Calculated properties

Crystal, Space group, Method, Unit-cell volume [Å³], Number of atoms in the cell, Volume per atom [Å³]
In4CaNa15O9F11, Pm, r2SCAN, 492.4, 40, 12.31
CuNb3, Pm-3n, PET-OMat-S (machine-learned potential), 135.2, 8, 16.90